Formula	Space group	Method	Remark	Result
dysprosium mercury oxide Dy$_{2}$HgO$_{4}$	C2/m	r2SCAN meta-GGA	4f levels left out	convex hull distance ΔE$_{hull}$ 0.0 meV atom⁻¹; D$_{calc}$ 9.48 g/cm3; formation energy per atom including spin-orbit coupling -2.925 eV atom⁻¹
C$_{20}$H$_{22}$Cl$_{2}$CuN$_{2}$O$_{2}$	P-1	r2SCAN+rVV10	-	convex hull distance ΔE$_{hull}$ 227 meV atom⁻¹; cohesive energy per atom 4.79 eV atom⁻¹; D$_{calc}$ 1.67 g/cm3
Nb$_{2}$AlC(0001)/SrBi$_{2}$Ta$_{2}$O$_{9}$(110) interface	-	r2SCAN+rVV10	-	minimum atom–atom distance between film and substrate 2.07 Å; interface dipole 1.01 eV
Y2PtZn5	Cmcm	r2SCAN meta-GGA	-	unscreened plasma frequency 3.77 eV; RMS Fermi velocity 5.01 ×10⁵ m/s; ρλ 18.4 ×10⁻¹⁶ Ω m²; ħω_p,min 2.62 eV; max. plasma freq. 4.97 eV; product of resistivity and electron mean free path along the most favourable axis 11.1 ×10⁻¹⁶ Ω m²
Ru-Ir compound Ru$_{3}$Ir$_{5}$	Pmm2	r2SCAN meta-GGA	-	computed band gap with SOC 0.00 eV
Cu-Au-Zn compound Cu$_{4}$AuZn	P2$_{1}$/m	r2SCAN meta-GGA	-	Fermi-level DOS projected onto Cu 3d orbitals (per eV per Cu atom) 0.089; Fermi-level DOS projected onto Au 5d orbitals (per eV per Au atom) 0.077; Fermi-level DOS projected onto Zn 3d orbitals (per eV per Zn atom) 0.006
neptunium tantalum oxide NpTaO$_{5}$	C2/c	r2SCAN shifted to the HSE06 gap	-	long-wavelength limit of the optical refractive index n$_{∞}$ 2.14; clamped-ion dielectric permittivity ε(∞) 4.57; n at 589 nm 2.20; double refraction at long wavelengths 0.155; birefringence value (Δn) at λ = 589 nm 0.158; Abbe coefficient 23
lanthanum platinum germanide LaPt$_{3}$Ge	I4mm	r2SCAN meta-GGA	-	per-atom electron population of the occupied La(5d) states 2.1; E$_{F}$-referenced center of mass of the occupied La 5d partial DOS -3.20 eV; per-atom electron population of the occupied La(4f) states 0.2; E$_{F}$-referenced center of mass of the occupied La 4f partial DOS -2.41 eV; per-atom electron population of the occupied Pt(5d) states 9.0; E$_{F}$-referenced center of mass of the occupied Pt 5d partial DOS -3.60 eV